Calculations on MgMn(BO3)2 [R-3] (temperature: 300) with r2SCAN+U yield a relative weight of four-phonon processes in the scattering of heat-conducting phonons at 300 K (r2SCAN+U Boltzmann transport) of 4.0 % and a thermal-conductivity-weighted median phonon mean free path Λ50 at 300 K (Boltzmann transport, r2SCAN with Hubbard U) of 42.0 nm.

Calculations on CsIrTaO6 [Imma] with r2SCAN yield an average spin moment per Ir atom including induced moments of 3 Bohr magnetons.